Calculated properties

* wurtzite gallium(III) arsenide [P63mc, No. 186], vanadium dopant on a gallium site: r2SCAN with HSE06 band edges trap depth E_c − E_t (0/-1) 0.21 eV [measured: GaAs (F-43m): defect level below the conduction band = 0.14 eV (for V, V-related electron trap, V on Ga site, acceptor, DLTS)]
* HZO [Pc, No. 7], aluminum–aluminum complex (Al_Hf–Al_Hf), ordered alloy structure: HSE06 magnetic moment (q = -2) 0 μ_B
* MgAl2O4(100) (Fd-3m)/Au(100) (Fm-3m): r2SCAN+rVV10 (remark: this method missed its lab check) film's static dielectric constant along the surface normal 7.97
* cubic Co2Pu [Fd-3m, No. 227]: rev-vdW-DF2 (remark: doubtful: the run may have ended in a false, metastable or unconverged electronic or spin state) mean density of states in a window of roughly ±0.2 eV centred on E_F 3.300 states/eV per atom, largest single-site spin moment (m_max) 0.000 μ_B
* orthorhombic Ga2Ag2La5 [Cmce, No. 64]: r2SCAN La-5d N(E_F) per eV per La atom 1.43, La-4f N(E_F) per eV per La atom 0.12, Ag-4d N(E_F) per eV per Ag atom 0.070, Ga-4s N(E_F) per eV per Ga atom 0.032, Ga-4p N(E_F) per eV per Ga atom 0.60
* AgIn(SO4)2 [C2/m]: r2SCAN ΔH_f -1.42 eV per atom
* orthorhombic Pt3Rh3B2 [Cmcm, No. 63]: r2SCAN volume-normalised absorption cross-section of a small spherical particle in water over 400–700 nm 15 μm²/μm³, volume-normalised absorption cross-section of a small spherical particle in water over 700–1350 nm 2.9 μm²/μm³
* La8FeSn2 [C2/m]: r2SCAN volume 31.3 Å³ per atom
* monoclinic Pd7La3P4 [C2/m, No. 12]: r2SCAN ε_2^inter(0.5 eV) 35, ε_2^inter(0.75 eV) 24, ε_2^inter(1 eV) 24, ε_2^inter(1.25 eV) 18, ε_2^inter(1.5 eV) 16, ε_2^inter(2 eV) 17
* hexagonal Ga3NiSc8 [P63mc, No. 186]: r2SCAN minimum scandium–nickel bond distance d_min 2.48 angstrom, minimum scandium–gallium bond distance d_min 2.76 angstrom
* trigonal PdAg2Rb3F9 [P-3m1, No. 164]: r2SCAN worst-axis ρ_0λ 63.0 ×10⁻¹⁶ Ω m², spin polarization of the current 100 %
* rhombohedral boron carbide: revPBE+D3 single-crystal elastic constant C33 530 GPa, single-crystal elastic constant C44 145 GPa, single-crystal elastic constant C66 194 GPa
* hexagonal promethium(III) oxide: r2SCAN ΔH_f -3.66 eV per atom
* monoclinic indium(III) nitrate [Cc, No. 9]: r2SCAN O 2p orbital occupancy per atom 4.4, DOS-weighted average of E − E_VBM over occupied O 2p states -3.23 eV
* orthorhombic Ga2Pd2Ca3 [Pbcm, No. 57]: PBEsol a-axis resistivity at 300 K 140 μΩ cm, b-axis resistivity at 300 K 36 μΩ cm, c-axis resistivity at 300 K 73 μΩ cm
* orthorhombic Be2CdSe3 [Fdd2, No. 43], conduction electrons: r2SCAN + spin-orbit coupling maximum PF/τ at 300 K with a Seebeck coefficient of at least 100 μV/K in magnitude 2.6 ×10¹⁰ W/(m K² s), maximum PF/τ at 600 K with a Seebeck coefficient of at least 100 μV/K in magnitude 12 ×10¹⁰ W/(m K² s)
* hexagonal Zn4AuHf (11-20) surface [P6/mmm, No. 191], 8.6 Å thick film: HISS work function Φ 4.30 eV
* amorphous Ta2O5, O vacancy: HSE06 (remark: this method missed its lab check; a learned potential made the glass; only 2 of 12 sites gave a value) spread (1σ) across sites of the vertical defect level above E_v for charge +2 to +1 0.03 eV, spread (1σ) across sites of the vertical defect level above E_v for charge -1 to -2 0.16 eV
* cubic InZnAgCa [F-43m, No. 216]: r2SCAN ΔH_f -0.30 eV per atom
* rhombohedral La8AsSe3S4 [R-3m, No. 166]: r2SCAN electron-phonon resistivity at 300 K 37.0 μΩ cm
* tetragonal GaInMgTe4 [I-4, No. 82], conduction electrons: r2SCAN + spin-orbit coupling maximum PF/τ at 300 K with a Seebeck coefficient of at least 100 μV/K in magnitude 11 ×10¹⁰ W/(m K² s)
* TiTaC [P3m1]: r2SCAN ε_1 at 633 nm 7.7, imaginary part of the dielectric function at 633 nm 19
* tetragonal SnHgTl2Te4 [I-42m, No. 121]: r2SCAN + spin-orbit coupling (remark: The undoped crystal's own electrons and holes change the coefficient by 10 μV/K or more up to 10¹⁸ per cm³ at 300 K, up to 10¹⁹ at 600 K and up to 10²⁰ at 900 K, and the second set's often at heavier doping and lower temperature too. Those values, of which some even have their sign reversed, hang on the gap, and on giving electrons and holes the same relaxation time. r2SCAN usually makes a gap too narrow. HSE06 gives these bands a gap of 0.38 eV) undoped Seebeck coefficient at 300 K in the density-of-states scattering model -250 μV K⁻¹, undoped Seebeck coefficient at 600 K in the density-of-states scattering model -159 μV K⁻¹, undoped Seebeck coefficient at 900 K in the density-of-states scattering model -123 μV K⁻¹
* Ta2N(0001) (P-31m)/TeO2(100) (P41212): r2SCAN+rVV10 shortest interfacial contact distance 1.98 angstrom, dipole-induced potential shift at the interface 1.29 eV
* monoclinic PbCd2MgSSe3 [Pm, No. 6]: PBEsol lowest zone-centre optic mode frequency (negative when imaginary) 28.88 cm⁻¹, ⟨ε_∞⟩ 7.417, direction-averaged n(0) 2.724
* rhombohedral NpB2C [R-3m, No. 166]: r2SCAN minimum boron–carbon bond distance d_min 1.48 angstrom, minimum neptunium–carbon bond distance d_min 2.49 angstrom
* orthorhombic Ir2TaZr [Amm2, No. 38]: r2SCAN (remark: metallic, and in good metals electrons carry most of the heat) B/G ratio 3.14, longitudinal sound velocity v_L 4.61 km/s, shear sound velocity 2.18 km/s, Debye sound velocity v_D 2.46 km/s, characteristic Debye temperature Θ 283 K, glass limit of κ_lat 0.75 W/mK
* C10H20CaN2O8S2 [P-1]: r2SCAN+rVV10 mean vibrational wavenumber of the Ca sublattice 223 cm⁻¹, mean vibrational wavenumber of the C sublattice 834 cm⁻¹, mean vibrational wavenumber of the O sublattice 484 cm⁻¹, mean vibrational wavenumber of the N sublattice 742 cm⁻¹, mean vibrational wavenumber of the H sublattice 1680 cm⁻¹, mean vibrational wavenumber of the S sublattice 659 cm⁻¹
* tetragonal chromium monoboride [I41/amd, No. 141]: HSE06 mean density of states in a window of roughly ±0.2 eV centred on E_F 0.346 states/eV per atom
* ZnSe0.3125Te0.6875/In0.9375Ga0.0625P on InP(110): HSE06 + spin-orbit coupling VBO (ZnSe0.3125Te0.6875 relative to In0.9375Ga0.0625P) 0.248 eV, calculated bandgap of ZnSe0.3125Te0.6875 1.868 eV, calculated bandgap of In0.9375Ga0.0625P 1.351 eV
* monoclinic CrInO4Cl [C2/m, No. 12]: r2SCAN effective mass of electrons along the crystallographic b axis 1.7 m₀, conduction-band effective mass at 3° from the c axis 3.0 m₀, electron effective mass at 3° from the normal to the bc plane 6.2 m₀
* Fe2GaSi [P4/mmm]: r2SCAN (remark: the magnetic order is undecided) magnetic moment 0.07 μB per atom